tetragonal Cs3Pu2Cl7 (I4/mmm, #139)
functional: r2SCAN+rVV10
unit cell volume (Z = 2): 862.6 Å³

half-Heusler LiInSn (F-43m)
functional: DFT-PBE
unit cell volume (12 atoms): 312.8 Å³

orthorhombic FePd3Cu (Cmcm, #63)
functional: EAM (force field)
unit cell volume: 273.5 Å³
number of atoms in the cell: 20

Ti3CoRh2 (P4/mmm)
functional: DFT-PBEsol
unit cell volume (6 atoms): 83.18 Å³